DFT results

tetragonal PdV$_{2}$ (space group P4/nmm) | r²SCAN | cell volume (6 atoms) 82.83 Å³
In3GaO6 (space group R3) | MACE-MPA-0+D3(BJ) (machine-learned potential) | cell volume V (hexagonal axes, 30 atoms) 363.4 Å³ | volume per atom 12.11 Å³
rock-salt VC (space group Fm-3m) | PBEsol | volume of the conventional unit cell 69.72 Å³ | number of atoms in the cell 8
rhombohedral AuAgBr$_{2}$ (space group R-3m) | r²SCAN | cell volume (hexagonal axes) 288.5 Å³ | number of atoms in the cell 12
hexagonal CdHgSrF$_{6}$ (space group P-62c) | r2SCAN+rVV10 | volume of the unit cell 229.1 Å³ | number of formula units Z 2
rhombohedral Cr$_{3}$YB$_{4}$S$_{12}$ (space group R32) | PBE | unit-cell volume (hexagonal axes) 1103 Å³ | number of formula units Z 3 | volume per atom 18.39 Å³
triclinic RbH$_{3}$S$_{2}$ (space group P-1) | r2SCAN+rVV10 | unit cell volume (12 atoms) 225.6 Å³
orthorhombic Ta$_{3}$ZrSi$_{2}$ (space group Fmm2) | r2SCAN+SOC | unit cell volume (Z = 4) 400.9 Å³